{"formula": "silver(100)/NaInSe₂(101̄4) contact", "xc": "r2SCAN+rVV10 with HSE06 band edges", "remark": "this method failed a lab check: a barrier's change between two metals on one substrate", "electron barrier [eV]": 0.167, "hole barrier [eV]": 1.61}
{"formula": "monolayer HfS2 on Au(110)", "xc": "r2SCAN+rVV10 with HSE06 band edges", "remark": "this method failed a lab check: a barrier's change between two contacts, against spectra", "electron barrier [eV]": 0.285, "hole barrier [eV]": 1.768}
{"formula": "Pd₃P/aluminum nitride (0001̄) interface", "xc": "r2SCAN with HSE06 band edges", "remark": "this method failed its lab check", "electron barrier [eV]": 3.27, "hole barrier [eV]": 2.34}
{"formula": "antimony(0001)/lanthanum aluminate (112̄0) stack", "xc": "r2SCAN+rVV10 with HSE06 band edges", "electron barrier [eV]": 2.00}
{"formula": "Ti₂GaC(0001)/cubic zinc sulfide (110) contact", "xc": "r2SCAN+rVV10 with HSE06 band edges", "remark": "this method failed a lab check: a barrier's change between two metals on one substrate", "electron barrier [eV]": 0.75, "hole barrier [eV]": 2.65}
{"formula": "MgAg(111)/cadmium bromide (0001) [4H polytype] contact", "xc": "r2SCAN+rVV10 with HSE06 band edges", "remark": "this method failed a lab check: a barrier's change between two metals on one substrate", "electron barrier [eV]": 0.0461, "hole barrier [eV]": 3.84}
{"formula": "Cu₃Au(111)/lanthanum oxybromide (001) stack", "xc": "r2SCAN+rVV10 with HSE06 band edges", "electron barrier [eV]": 1.80}
{"formula": "monolayer GaS on Bi(01-12)", "xc": "r2SCAN+rVV10 with HSE06 band edges", "remark": "this method failed a lab check: a barrier's change between two contacts, against spectra", "electron barrier [eV]": 0.617, "hole barrier [eV]": 2.66}